First-principles data

tetragonal TaRh2Pt in P4/mmm
functional: r2SCAN
per-atom electron population of the occupied Ta(5d) states: 3.7
occupied Ta 5d band center relative to the Fermi level: -3.74 eV
per-atom electron population of the occupied Rh(4d) states: 8.2
occupied Rh 4d band center relative to the Fermi level: -3.12 eV
per-atom electron population of the occupied Pt(5d) states: 8.8
occupied Pt 5d band center relative to the Fermi level: -4.31 eV

tetragonal Pd7GaGe2 in I4/mmm
functional: r2SCAN
per-atom electron population of the occupied Ge(4s) states: 1.4
occupied Ge 4s band center relative to the Fermi level: -9.66 eV
per-atom electron population of the occupied Ge(4p) states: 2.7
occupied Ge 4p band center relative to the Fermi level: -4.35 eV

AgCdInSe3 in Cm
functional: r²SCAN+rVV10
per-atom electron population of the occupied In(5p) states: 1.6
per-atom electron population of the occupied Se(4p) states: 4.8
Se 4p-band center vs. VBM (occupied states): -2.90 eV

monoclinic LaCeBr5 in P2_1/m
functional: r²SCAN+U
per-atom electron population of the occupied Br(4p) states: 5.3
Br 4p-band center vs. VBM (occupied states): -4.53 eV

Rb2PuSnSe4 in P2/m
functional: r²SCAN+rVV10
per-atom electron population of the occupied Rb(4p) states: 6.0
Rb 4p-band center vs. VBM (occupied states): -11.29 eV
per-atom electron population of the occupied Pu(6d) states: 2.2
per-atom electron population of the occupied Pu(5f) states: 5.1
Pu 5f-band center vs. VBM (occupied states): -1.44 eV
per-atom electron population of the occupied Sn(5s) states: 1.8

orthorhombic La3Ru3Ga in Cmcm
functional: r2SCAN
per-atom electron population of the occupied La(5d) states: 2.1
occupied La 5d band center relative to the Fermi level: -2.12 eV
per-atom electron population of the occupied La(4f) states: 0.2
occupied La 4f band center relative to the Fermi level: -1.51 eV
per-atom electron population of the occupied Ru(4d) states: 7.4
occupied Ru 4d band center relative to the Fermi level: -1.85 eV

rhombohedral Ba8Rh3Pd in R-3m
functional: r²SCAN+rVV10
per-atom electron population of the occupied Ba(5p) states: 6.0
occupied Ba 5p band center relative to the Fermi level: -13.75 eV
per-atom electron population of the occupied Rh(4d) states: 9.1
occupied Rh 4d band center relative to the Fermi level: -1.52 eV
per-atom electron population of the occupied Pd(4d) states: 9.7
occupied Pd 4d band center relative to the Fermi level: -2.75 eV

triclinic SrFe2(P2O7)2 in P-1
functional: r²SCAN+U
per-atom electron population of the occupied Fe(3d) states: 5.6
Fe 3d-band center vs. VBM (occupied states): -5.66 eV
per-atom electron population of the occupied P(3p) states: 1.1
P 3p-band center vs. VBM (occupied states): -5.33 eV
per-atom electron population of the occupied O(2p) states: 5.1
O 2p-band center vs. VBM (occupied states): -2.92 eV

rhombohedral K3Bi3USe8 in R-3m
functional: r²SCAN+rVV10
per-atom electron population of the occupied K(3p) states: 6.0
K 3p-band center vs. VBM (occupied states): -14.05 eV
per-atom electron population of the occupied Bi(6s) states: 2.0
Bi 6s-band center vs. VBM (occupied states): -10.48 eV
per-atom electron population of the occupied Bi(6p) states: 2.2
per-atom electron population of the occupied U(6d) states: 2.4

monoclinic Sc8IrGa2 in C2/m
functional: r2SCAN
per-atom electron population of the occupied Ga(4p) states: 2.9
occupied Ga 4p band center relative to the Fermi level: -2.04 eV

MnZr2TiS6 in R3
functional: r2SCAN
per-atom electron population of the occupied Mn(3d) states: 5.3
occupied Mn 3d band center relative to the Fermi level: -3.59 eV
per-atom electron population of the occupied Zr(4d) states: 2.6
per-atom electron population of the occupied Ti(3d) states: 2.7
occupied Ti 3d band center relative to the Fermi level: -2.58 eV
per-atom electron population of the occupied S(3p) states: 4.8

ZrNiRuAl in F-43m
functional: r2SCAN
per-atom electron population of the occupied Al(3p) states: 2.3
occupied Al 3p band center relative to the Fermi level: -3.50 eV